{"compound": "ZrNbN2", "space_group": "#187", "method": "r²SCAN", "unit cell volume (Z = 1) [Å³]": 45.18, "volume per atom [Å³]": 11.29}
{"compound": "β-Nb2N", "space_group": "P-31m", "method": "PET-OMAD-S (machine-learned potential)", "conventional cell volume (9 atoms) [Å³]": 118.9}
{"compound": "Rh4Cu", "space_group": "I4/m", "method": "PBEsol", "unit cell volume (Z = 2) [Å³]": 131.5}
{"compound": "AlGeTe", "space_group": "#166", "method": "r2SCAN+rVV10", "unit cell volume (hexagonal axes) [Å³]": 506.0, "number of atoms in the cell": 18, "volume per atom [Å³]": 28.11}
{"compound": "PbCO2Cl", "space_group": "#12", "method": "PET-MAD-S 1.6 (machine-learned potential)", "unit cell volume (20 atoms) [Å³]": 328.8, "volume per atom [Å³]": 16.44}
{"compound": "B2 TaRu", "method": "PBE", "volume of the conventional unit cell [Å³]": 31.95, "number of formula units Z": 1}
{"compound": "SnZrS2Se2", "space_group": "#10", "method": "rev-vdW-DF2", "unit cell volume (Z = 1) [Å³]": 148.6}
{"compound": "ScAlSi2O7", "space_group": "C2", "method": "SevenNet-l3i5 (machine-learned potential)", "cell volume V (Z = 2) [Å³]": 236.0}
{"compound": "Ta2Nb2CN3", "space_group": "#38", "method": "r²SCAN", "cell volume V [Å³]": 175.4, "number of formula units Z": 2}
{"compound": "V4Co5", "space_group": "#139", "method": "MEAM (force field)", "volume of the conventional unit cell [Å³]": 210.4, "number of atoms in the cell": 18}
{"compound": "W2SiGe", "space_group": "#47", "method": "PET-OMat-S (machine-learned potential)", "cell volume [Å³]": 61.05, "number of formula units Z": 1}
{"compound": "Na4VF7", "space_group": "#1", "method": "PBE+U", "volume of the conventional unit cell [Å³]": 209.9, "number of formula units Z": 1}